Simulation summary

Sc2CuSi2 (space group C2/m) by r2SCAN meta-GGA => total spin moment per formula unit 0.42 μB
CsKCo2O5 (space group R-3m) by r2SCAN meta-GGA => total magnetic moment 0.00 μB per formula unit
ScTiAu2 (space group P4/mmm) by DFT (PBEsol) (remark: another spin order may be lower) => magnetic moment 0.60 μB per formula unit
PbMgTi2O6 (space group R-3) by r2SCAN+rVV10 => net moment per formula unit 0.00 μB
Mg8Hg3SnTe12 (space group Cm) by HSEsol => total spin moment 0.00 μB/formula unit
Tc3Al5B (space group Cmcm) by r2SCAN meta-GGA (remark: the magnetic order is undecided) => total magnetic moment 0.00 μB/formula unit
antiperovskite manganese copper nitride (space group Pm-3m) by r2SCAN meta-GGA (remark: the magnetic order is undecided) => magnetic moment per formula unit 10.69 μB
BaMg28CdZn2O32 (space group I4/mmm) by r2SCANh => total magnetic moment 0.00 μB/formula unit